Simulation summary

Formula & Space group & Functional & ωp [eV] & Fermi-surface rms average of vF [×10⁵ m/s] & Product of electrical resistivity ρ and carrier mean free path λ [×10⁻¹⁶ Ω m²] & Smallest intraband plasma frequency [eV] & Largest principal value of ωp [eV] & Resistivity–mean free path product along the best axis [×10⁻¹⁶ Ω m²] \\
\hline
Sc₄ZrAl₅ & #123 & r2SCAN & 2.92 & 3.52 & 22.2 & 2.10 & 3.25 & 18.5 \\
YBi₅ & #65 & r²SCAN+rVV10 & 6.08 & 8.61 & 12.5 & 4.15 & 7.17 & 9.51 \\
Ag₂AsSe₅ & #1 & r²SCAN+rVV10 & 1.44 & 2.16 & 55.0 & 1.21 & 1.80 & 37.0 \\
La₂AgSnSe₅ & #36 & r²SCAN+rVV10 & 2.00 & 3.35 & 44.4 & 1.85 & 2.26 & 35.6 \\